Calculations on trigonal yttrium sulfide (Y2S3) (#164) with LDA+SOC yield a volume of the unit cell of 109.8 Å³ and a number of atoms in the cell of 5.

With r²SCAN, we obtain for tetragonal barium palladium platinum antimonide (Ba2PdPt4Sb3) (#115) a cell volume (Z = 1) of 234.5 Å³.

Calculations on K2FeSe2O6 (R-3m) with MACE-MPA-0 (machine-learned potential) yield a cell volume (hexagonal axes, 33 atoms) of 536.3 Å³.

With LDA, we obtain for tetragonal FeCo2Al3 intermetallic (#139) a cell volume V (Z = 4) of 264.4 Å³.